Ba3Fe2O8 (C2/m) was studied in r2SCAN, where its E_f equals -2.20 eV atom⁻¹.